DFT results

PBEsol gives MgLaPd4In2 (R-3m) a calculated E_gap of 0.00 eV.

revPBE0 predicts that Al2PSb (P3m1) (+3% uniaxial strain along [11-20]) has a calculated E_gap of 1.41 eV.

HSE06 gives Sc2CSe (P63/mmc) a calculated E_gap of 0.00 eV.

optB86b-vdW predicts that Ta2Se3 (P2_1/m) ((001) in-plane biaxial strain of -1.5%) has a calculated E_gap of 0.00 eV.